Within GFN1-xTB (tight binding), ordered Ge₀.₇₅Si₀.₂₅ (space group P4̄m2) is found to have a volume of the conventional unit cell of 94.87 Å³ and a number of atoms in the cell of 4.
Sc4CoRu2Sn (space group R-3m) was studied in r²SCAN, where its volume of the conventional unit cell (hexagonal axes) equals 422.2 Å³ and its number of formula units Z equals 3.
Within GGA-PBE, CuTlAl (space group Fmmm) is found to have a volume of the conventional unit cell of 500.6 Å³ and a number of atoms in the cell of 24.
Co2Pt7 (space group P-31m) was studied in EAM (force field), where its volume of the conventional unit cell equals 126.9 Å³ and its number of atoms in the cell equals 9.